DFT results

Hf₂Se₃S₃ (space group Pm); HSE06+SOC; intrinsic Seebeck coefficient at 900 K -94 μV/K
SrCuAs (space group P6₃/mmc); r2SCAN+SOC (remark: The undoped crystal's own electrons and holes change the coefficient by 10 μV/K or more up to 10¹⁹ per cm³ at 300 K, up to 10¹⁹ at 600 K and up to 10²⁰ at 900 K, and the second set's often at heavier doping and lower temperature too. Those values hang on the gap, and on giving electrons and holes the same relaxation time. r2SCAN usually makes a gap too narrow. HSE06 gives these bands a gap of 0.49 eV); intrinsic Seebeck coefficient at 300 K 60 μV/K; intrinsic Seebeck coefficient at 600 K 57 μV/K; intrinsic Seebeck coefficient at 900 K 51 μV/K
CaTe₂ (space group I4/mcm); HSE06+SOC; intrinsic a-axis thermopower at 600 K -37 μV/K; intrinsic a-axis thermopower at 900 K -46 μV/K; intrinsic c-axis thermopower at 300 K 391 μV/K; intrinsic c-axis thermopower at 600 K 242 μV/K; intrinsic c-axis thermopower at 900 K 178 μV/K
CrN₂ (chromium dinitride) (space group P6̄m2); HSE06+SOC; intrinsic a-axis thermopower at 300 K 69 μV/K; intrinsic a-axis thermopower at 600 K 26 μV/K; intrinsic a-axis thermopower at 900 K 7 μV/K; intrinsic c-axis thermopower at 300 K 345 μV/K; intrinsic c-axis thermopower at 600 K 232 μV/K; intrinsic c-axis thermopower at 900 K 204 μV/K